First-principles data

Formula; Symmetry; Case; Theory; Result
orthorhombic Ba3InN; Imma, #74; -; rev-vdW-DF2; enthalpy of formation -0.47 eV/atom
Sc6ZnTe2; P-62m; (10-10) surface, 20.0 Å film; HSE06; calculated band gap 0.00 eV
hexagonal YAgIn; P-6m2, #187; -; r2SCAN; "plasma energy ħω_p 4.78 eV; Fermi velocity vF (rms) 5.67 ×10⁵ m/s; figure of merit ρ0λ 13.5 ×10⁻¹⁶ Ω m²; minimum plasma frequency 3.98 eV; plasma frequency along the direction where it is highest 6.07 eV; ρ × λ (best axis) 8.12 ×10⁻¹⁶ Ω m²"
tetragonal Ti2Cu2Au; P4/mbm, #127; -; r2SCAN; "perceptual lightness L* 80; colour parameter a* -4; CIELAB b* 5; CIELAB chroma 6"
orthorhombic Y2ZnS4; Pnma, #62; substitutional Zr impurity at the Y site (Zr_{Y}), Wyckoff position 4a (0, 0, 0); HSE06; "(1+/0) CTL above the VBM 2.42 eV; (1+/0) CTL below the CBM 0.96 eV; (0/1-) CTL above the VBM 3.28 eV; (0/1-) CTL below the CBM 0.10 eV"
monoclinic MgAgAl4; C2/m, #12; +2.4% (001) biaxial strain, out-of-plane dimension fixed; PET-OMat-S (machine-learned potential); lowest optical-branch frequency at the BZ center (negative for an imaginary mode) 64.90 cm⁻¹
Ba3CdN2O; P4/mmm; -; r2SCAN; lowest optical-branch frequency at the BZ center (negative for an imaginary mode) 51.45 cm⁻¹
monoclinic In5As3Se3(010) surface; Cm, #8; -; r2SCAN; specific surface energy 0.50 J m-2